Simulation summary

compound; symmetry; system; functional; result
Ni(H2PO4)2·2H2O; P21/c, no. 14; -; r²SCAN+U+rVV10; "vibrational entropy S_vib at T = 50 K 19 J/(mol K); vibrational entropy S_vib at T = 100 K 65 J/(mol K); vibrational entropy S_vib at T = 200 K 164 J/(mol K); vibrational entropy S_vib at T = 298 K 252 J/(mol K); vibrational entropy S_vib at T = 600 K 470 J/(mol K); vibrational entropy S_vib at T = 1000 K 676 J/(mol K)"
Ti8C; Fm-3m, no. 225; double counting: fixed, bands: pbesol, kelvin: 600; PBEsol+DMFT at 600 K with a fixed double counting; "relative DMFT spectral weight of the magnetic ions at the poorer gap edge (taken as 0 for no gap or a gap set by a wide band) 0.00 %; electronic heat capacity coefficient by DMFT 27 mJ/(mol K²)"
MnH2Te2; C2/m, no. 12; -; r²SCAN+rVV10; "E_hull 42 meV per atom; cohesive energy E_c 2.83 eV atom⁻¹; total density of states (TDOS) at E_F 0.22 per eV per atom; unenhanced Sommerfeld coefficient γ 2.65 mJ/(mol K²); density 4.54 g/cm3; E_form (SOC) -0.205 eV atom⁻¹"
Hf5Ru; P4/mmm, no. 123; using the Nb5Ru cell parameters; PBEsol+DMFT; Sommerfeld constant 18.930 mJ/(mol K²)